{"compound": "VRuGe", "space_group": "P-3m1, #164", "method": "r²SCAN + spin-orbit coupling", "ruthenium orbital moment m_orb for S ∥ c [μ_B]": 0.010}
{"compound": "MgHg2Cd2Se5", "space_group": "I-4m2, #119", "method": "r²SCAN + spin-orbit coupling", "remark": "The undoped crystal's own electrons and holes change the coefficient by 10 μV/K or more up to 10¹⁸ per cm³ at 600 K and up to 10¹⁹ at 900 K, and the second set's often at heavier doping and lower temperature too. Those values, of which some even have their sign reversed, hang on the gap, and on giving electrons and holes the same relaxation time. r2SCAN usually makes a gap too narrow. HSE06 gives these bands a gap of 0.87 eV", "intrinsic a-axis thermopower at 300 K [μV/K]": -596, "intrinsic a-axis thermopower at 600 K [μV/K]": -291, "intrinsic a-axis thermopower at 900 K [μV/K]": -189, "Seebeck coefficient S_c of the undoped material at 300 K [μV/K]": -751, "Seebeck coefficient S_c of the undoped material at 600 K [μV/K]": -404, "Seebeck coefficient S_c of the undoped material at 900 K [μV/K]": -286}
{"compound": "Pb3Mn3(TeO6)(PO4)2", "space_group": "P321, #150", "method": "r²SCAN+U", "lead 6s occupation number per atom": 1.9, "centre of gravity of the occupied Pb 6s states with respect to the top of the valence band [eV]": -6.13, "lead 6p occupation number per atom": 0.9, "centre of gravity of the occupied Pb 6p states with respect to the top of the valence band [eV]": -3.86, "manganese 3d occupation number per atom": 5.2, "centre of gravity of the occupied Mn 3d states with respect to the top of the valence band [eV]": -2.21}
{"compound": "TiSn3SSe7", "space_group": "P3m1, #156", "system": "external pressure of 3 GPa", "method": "AM05", "calculated bandgap [eV]": 0.00}
{"compound": "AgCu5O3", "space_group": "P-3m1, #164", "method": "r²SCANh", "calculated bandgap [eV]": 1.43}
{"compound": "HgGa2Se4", "space_group": "P-42m, #111", "method": "DFT-LDA", "lowest ω_opt(Γ) (< 0 if imaginary) [cm^-1]": 44.29}
{"compound": "IrSiTe", "space_group": "P21/c, #14", "system": "conduction electrons", "method": "r²SCAN + spin-orbit coupling", "remark": "The undoped crystal's own electrons and holes change the coefficient by 10 μV/K or more up to 10¹⁸ per cm³ at 900 K, and the second set's often at heavier doping and lower temperature too. Those values hang on the gap, and on giving electrons and holes the same relaxation time. r2SCAN usually makes a gap too narrow. HSE06 gives these bands a gap of 1.51 eV", "thermopower S with 1e+18 carriers/cm³ at 900 K [μV/K]": -525, "thermopower S with 1e+19 carriers/cm³ at 900 K [μV/K]": -575, "thermopower S with 1e+20 carriers/cm³ at 900 K [μV/K]": -381, "thermopower S with 1e+21 carriers/cm³ at 900 K [μV/K]": -190}
{"compound": "Ba2TbNbO6", "space_group": "I4/m, #87", "method": "HSE06 hybrid DFT", "high-frequency dielectric constant ε_∞": 4.22}
{"compound": "K7Au3O2", "space_group": "I4/mmm, #139", "method": "r²SCAN shifted to the HSE06 gap", "n_o(589 nm)": 2.18, "index of refraction for c-polarized light (589 nm)": 2.33}
{"compound": "Tl2BaSn2S4", "space_group": "C2/m, #12", "method": "r²SCAN+rVV10", "minimum tin–sulfur bond distance d_min [Å]": 2.53, "minimum thallium–sulfur bond distance d_min [Å]": 3.00, "minimum barium–sulfur bond distance d_min [Å]": 3.10}
{"compound": "NbRhP", "space_group": "Pnma", "method": "r2SCAN meta-GGA", "magnetic moment per atom [μ_B/atom]": 0.00}
{"compound": "MgAu5In2", "space_group": "I4/mmm, #139", "method": "r2SCAN meta-GGA", "calculated bandgap [eV]": 0.00}
{"compound": "SrSn2", "space_group": "P-3m1", "method": "r²SCAN+rVV10", "ΔE_f [eV per atom]": -0.62}
{"compound": "Sr3RhTi2O9", "space_group": "P4/mmm, #123", "method": "r2SCAN meta-GGA", "EFG tensor eigenvalue V_zz for Rh [×10²¹ V/m²]": -4.46, "(V_xx − V_yy)/V_zz at the Rh site": 0.00, "EFG tensor eigenvalue V_zz for Ti [×10²¹ V/m²]": 0.51, "(V_xx − V_yy)/V_zz at the Ti site": 0.00, "magnitude of e²qQ/h at the Ti site [MHz]": 3.06, "highest nuclear quadrupole resonance frequency of titanium [MHz]": 0.656}
{"compound": "Ca2Au3Ga", "space_group": "Cm, #8", "method": "r2SCAN meta-GGA", "spectral position of the reflectivity minimum [nm]": 560, "reflectivity at the bottom of the spectral dip [%]": 49}
{"compound": "Dy2CdGe4O12", "space_group": "P-1", "method": "r2SCAN meta-GGA", "hole mass 14° off the ab-plane normal [m0]": 1.9, "m* of holes at 23° from the normal to (100) [m0]": 2.8, "hole mass 15° off [110] [m0]": 21}
{"compound": "MgPdCm2O6", "space_group": "P21/c", "method": "r2SCAN meta-GGA", "total magnetic moment [μB per formula unit]": 0.00}
{"compound": "RbLiPuS3", "space_group": "P21/m, #11", "method": "r²SCAN+rVV10", "volume [Å³/atom]": 26.2}
{"compound": "CoPd3Ni4", "space_group": "C2/m, #12", "method": "HSE03", "maximum site-projected spin moment [μ_B]": 2.332}
{"compound": "thortveitite-type Mg2As2O7", "space_group": "C2/m, #12", "measured": "density = 3.982 g/cm³ (thortveitite type, directly measured density)", "method": "HSE06 hybrid DFT", "calculated minimum direct energy gap [eV]": 5.58, "mass density [g/cm3]": 3.96, "energy above the lowest-energy combination of other phases [meV/atom]": -4}
{"compound": "ZnAl2O4(110) [Fd-3m] with a MnAl(001) [P4/mmm] overlayer, fit 2", "method": "r²SCAN+rVV10", "remark": "this method failed a lab check: work of separation", "ideal work of separation (W_sep) [J/m^2]": 1.68}
{"compound": "MgHf2Zr", "space_group": "P4mm, #99", "system": "(1 1 0) surface, 8.8 Å thin film", "method": "r2SCAN meta-GGA", "surface energy σ [J/m^2]": 1.65}
{"compound": "Mn8N", "space_group": "I4/mmm, #139", "method": "r2SCAN meta-GGA", "magnetic moment per atom [μ_B/atom]": 0.03}
{"compound": "Ca2MgSi2O7", "space_group": "P21/c, #14", "system": "(1 0 -1) surface, half a plane of O termination above Ca, half a plane of O and Mg, from the bulk band edges", "method": "HSE06 hybrid DFT", "E_vac − E_VBM [eV]": 6.62}